* hexagonal Hf3Pt2Ag3 [P-62m, #189]: PBEsol volume of the unit cell (8 atoms) 147.6 Å³, volume per atom 18.45 Å³
* hexagonal YTi3N4 [P6_3/mmc, #194]: HSE06 volume of the unit cell 165.3 Å³, number of formula units Z 2, volume per atom 10.33 Å³